[GGA-PBEsol] KSe2Y (R-3m, no. 166), constrained to the KYS2 lattice: average electron effective mass = 0.42 m_e
[r²SCAN] BeGeN2 (P-4m2, no. 115): average electron effective mass = 0.40 m_e
[PBEsol+D3] 2H-aluminium nitride: average electron effective mass = 0.30 m_e
[PW91] zinc-blende boron nitride, (111) in-plane biaxial strain of +1%, no out-of-plane cell relaxation: average electron effective mass = 0.39 m_e
[GGA-PBEsol] rock-salt BaS (Fm-3m), +0.75% biaxial strain in the (111) plane: average electron effective mass = 0.42 m_e
[GGA-PBE] wurtzite cadmium(II) selenide (P6_3mc, no. 186): average electron effective mass = 0.05 m_e [measured: electron mass = 0.13 m_e (mean value)]
[mBJ+SOC] KLiTe (P4/nmm, no. 129): average electron effective mass = 0.32 m_e
[GGA-PBEsol] Al2InN3 (I-4m2, no. 119), biaxially strained by -1.5% in the (001) plane: average electron effective mass = 0.21 m_e
[revPBE+D3] BrIKRb (P4/mmm, no. 123), biaxially strained by +1.2% in the (001) plane: average electron effective mass = 0.40 m_e
[GGA-PBEsol] LuScSi2O7 (C2), +3.6% biaxial strain in the (100) plane, other dimensions held: average electron effective mass = 2.40 m_e
[GFN1-xTB (tight binding)] 3C-carborundum (F-43m, no. 216), at 3 GPa: average electron effective mass = 0.42 m_e [measured: SiC (zincblende, F-43m) at ambient pressure: electron mass = 0.31 m_e]
[GLLB-SC] ordered Mg0.5Zn0.5Se (Cm, no. 8): average electron effective mass = 0.19 m_e